With r2SCAN+rVV10, we obtain for C₄H₁₂O₆P₂ (P-1) a conventional cell volume (Z = 2) of 427.7 Å³. With r2SCAN+U, we obtain for Cu₃O₃V (P-31m) a conventional cell volume (Z = 2) of 157.5 Å³. Calculations on Br₆CrK₄ (C2/c) with r2SCAN+U+rVV10 yield a conventional cell volume (44 atoms) of 1390 Å³ and a volume per atom of 31.60 Å³. Calculations on F₄KMnTl (I4mm) with PBEsol+U yield a conventional cell volume of 235.6 Å³, a number of atoms in the cell of 14 and a volume per atom of 16.83 Å³. Calculations on SnMo3S7Te (P3m1) with r2SCAN+D3(BJ) yield a conventional cell volume (Z = 1) of 237.4 Å³. Calculations on NaSbTe₂ (R-3m) with r2SCAN+rVV10 yield a conventional cell volume (hexagonal axes, 12 atoms) of 373.6 Å³. Calculations on BiO₆Pb₂Sc (P4/mmm) with MACE-MPA-0+D3(BJ) (machine-learned potential) yield a conventional cell volume of 146.3 Å³ and a number of formula units Z of 1. Calculations on Pd₆TaW (Cmmm) with PET-OMat-S (machine-learned potential) yield a conventional cell volume of 245.3 Å³ and a number of formula units Z of 2. Calculations on beta-gallium oxide with SevenNet-0+D3(BJ) (machine-learned potential) yield a conventional cell volume of 215.1 Å³, a number of formula units Z of 4 and a volume per atom of 10.76 Å³. Calculations on Br₃ClGeNa₂ (Amm2) with PET-OMat-S (machine-learned potential) yield a conventional cell volume (14 atoms) of 420.6 Å³. Calculations on Ag₃CuF₆ (R-3) with r2SCAN+rVV10 yield a conventional cell volume (hexagonal axes) of 388.2 Å³ and a number of formula units Z of 3. Calculations on ordered Cd₀.₂Zn₀.₈Se₀.₈Te₀.₂ (Imm2) with DFT (PBEsol) yield a conventional cell volume of 489.5 Å³ and a number of atoms in the cell of 20.